Computed values

| Formula | Symmetry | Theory | Result |
|---|---|---|---|
| tetragonal SrBaZr2O6 | P4/mmm, tetragonal | MACE-MPA-0+D3(BJ) (machine-learned potential) | unit-cell volume 148.5 Å³; number of formula units Z 1 |
| orthorhombic CaB2Te4 | Cccm, orthorhombic | GGA-PBEsol | conventional cell volume 717.6 Å³; number of formula units Z 4; volume per atom 25.63 Å³ |
| cubic W (tungsten) | Im-3m, cubic | GGA-PBE | cell volume V (2 atoms) 32.25 Å³ |
| monoclinic Ca2AuGa3 | Cm, monoclinic | r²SCAN | unit cell volume (Z = 2) 253.6 Å³ |
| cubic TaFeRhZn | F-43m, cubic | GGA-PBEsol | conventional cell volume (Z = 4) 214.8 Å³ |
| tetragonal Ba4Mg4Al3Ga | I4mm, tetragonal | r²SCAN | volume of the unit cell 767.8 Å³; number of formula units Z 2 |
| rhombohedral PbTi(BO3)2 | R-3, rhombohedral | r²SCAN | conventional cell volume (hexagonal axes) 342.3 Å³; number of formula units Z 3 |
| tetragonal SnS2 (tin(IV) sulfide) | I-42d, tetragonal | PET-OMat-S (machine-learned potential) | volume of the unit cell 370.8 Å³; number of atoms in the cell 12; volume per atom 30.90 Å³ |